Computed values

HSE run on 8H-zinc monosulfide finished: theoretical VBM–CBM gap = 3.4 eV; vs lab value: band gap 3.83 eV (8H)